Computed values

At the GGA-PBEsol level, BaAl2SiSe6 [P1] (+2.4% biaxial strain in the (010) plane) shows a lowest optical phonon at the zone centre (negative if imaginary) of 41.35 cm⁻¹.

According to SOGGA11, TiTe [I41md] (on the lattice of HfTe) has a lowest optical phonon at the zone centre (negative if imaginary) of 93.61 cm⁻¹.

According to r²SCAN, rhombohedral TiVMo2O6 [R3] (remark: doubtful) has a lowest optical phonon at the zone centre (negative if imaginary) of 57.67 cm⁻¹.

According to GGA-PBEsol, tetragonal HfZr3Zn2 [P4mm] (on the lattice of HfZr3Cu2) has a lowest optical phonon at the zone centre (negative if imaginary) of 78.46 cm⁻¹.

At the PET-OMat-S (machine-learned potential) level, spinel cadmium indium oxide (-0.5% uniaxial strain along [001]) shows a lowest optical phonon at the zone centre (negative if imaginary) of 80.29 cm⁻¹.

According to GGA-PBEsol, rhombohedral GaAl3BP5 [R3m] (-2% biaxial strain in the (0001) plane) has a lowest optical phonon at the zone centre (negative if imaginary) of 63.55 cm⁻¹.

At the GGA-PBEsol level, tetragonal Mg3ZrPd4 [P4/mmm] shows a lowest optical phonon at the zone centre (negative if imaginary) of 66.86 cm⁻¹.

At the GGA-PBEsol level, rhombohedral Ta5Nb2 [R-3m] shows a lowest optical phonon at the zone centre (negative if imaginary) of 79.35 cm⁻¹, a resistivity from phonons at 300 K (in the basal plane) of 16.33 μΩ cm, a resistivity from phonons at 300 K (along c) of 17.24 μΩ cm, an electron-phonon coupling constant λ of 1.006 and an electrons' mean free path at 300 K of 3.151 nm.

At the PET-MAD-S 1.6 (machine-learned potential) level, tetragonal ZrPdIn5 [P4/mmm] shows a lowest optical phonon at the zone centre (negative if imaginary) of 71.49 cm⁻¹.

According to GGA-PBEsol, tetragonal BSi2P [I-42d] (at 4 GPa) has a lowest optical phonon at the zone centre (negative if imaginary) of 189.6 cm⁻¹, a mean lattice thermal conductivity at 300 K of 150.6 W/(m K), a lattice thermal conductivity across the c axis at 300 K of 151.1 W/(m K), a lattice thermal conductivity along the c axis at 300 K of 149.6 W/(m K) and a mean lattice thermal conductivity at 300 K with a single isotope of each element of 162.3 W/(m K).

According to HSE, tetragonal SbSO [I4/mmm] (+2% uniaxial strain along [110], other dimensions held) has a lowest optical phonon at the zone centre (negative if imaginary) of -137.8 cm⁻¹.

According to HSE, orthorhombic MgZn4S3Te2 [Imm2] (on the lattice of CdZn4S3Te2) has a lowest optical phonon at the zone centre (negative if imaginary) of 43.18 cm⁻¹.

At the PET-OMAD-S (machine-learned potential) level, monoclinic RbKAuSb [P21/m] shows a lowest optical phonon at the zone centre (negative if imaginary) of 25.22 cm⁻¹.

At the MACE-MPA-0 (machine-learned potential) level, cubic MgHf3O4 [Pm-3m] (on the lattice of MgHf3N4) shows a lowest optical phonon at the zone centre (negative if imaginary) of -84.19 cm⁻¹.

According to PET-MAD-S 1.6 (machine-learned potential), monoclinic Ag2B2STe2Se [C2] has a lowest optical phonon at the zone centre (negative if imaginary) of 23.90 cm⁻¹.

At the GAM level, omega-zirconium shows a lowest optical phonon at the zone centre (negative if imaginary) of 86.68 cm⁻¹.

At the EAM (force field) level, Ti4Fe [I4/m] (-0.8% biaxial strain in the (001) plane) shows a lowest optical phonon at the zone centre (negative if imaginary) of 140.7 cm⁻¹.

At the GGA-PBEsol level, orthorhombic CaLaPt [Cmcm] shows a lowest optical phonon at the zone centre (negative if imaginary) of 38.56 cm⁻¹.

According to r²SCAN, orthorhombic Cd2ZnS3 [Cmc21] has a lowest optical phonon at the zone centre (negative if imaginary) of 36.98 cm⁻¹, a mean lattice thermal conductivity at 300 K of 7.528 W/(m K) and a mean lattice thermal conductivity at 300 K with a single isotope of each element of 7.814 W/(m K).

According to BEEF-vdW, hexagonal moly disilicide (-2.4% biaxial strain in the (10-10) plane) has a lowest optical phonon at the zone centre (negative if imaginary) of 193.9 cm⁻¹.

At the MACE-MPA-0 (machine-learned potential) level, orthorhombic Sr2Au2ZnSi5 [Amm2] (-0.5% uniaxial strain along [100]) shows a lowest optical phonon at the zone centre (negative if imaginary) of 60.57 cm⁻¹.

According to WC, triclinic strontium dicarbide [P-1] (on the lattice of CaC2) has a lowest optical phonon at the zone centre (negative if imaginary) of 244.2 cm⁻¹.

According to GGA-PBEsol, orthorhombic InB6P7 [Imm2] has a lowest optical phonon at the zone centre (negative if imaginary) of 63.68 cm⁻¹.

At the PET-OMat-S (machine-learned potential) level, trigonal InAl3SbAs3 [P3m1] (+3% biaxial strain in the (10-10) plane) shows a lowest optical phonon at the zone centre (negative if imaginary) of 34.48 cm⁻¹.